Tb2MnVO8 [I-4m2], temperature: 300 by Boltzmann equation in r2SCAN+rVV10 => mean width of the phonons, as a share of their frequency, at 300 K by the Boltzmann equation in r2SCAN 2.08 %, share of the lattice thermal conductivity that is tunnelling between modes at 300 K by the Boltzmann equation in r2SCAN 3.91 %